Computed values

Task: estimate the r²SCAN with hybrid band edges result for a Sc₀.₆Hf₀.₄O₁.₄₆N₀.₁₆/4H-SiC gate stack (remark: a learned potential made the glass; this method failed a lab check: barrier for electrons).
Answer: electron barrier 0.216 eV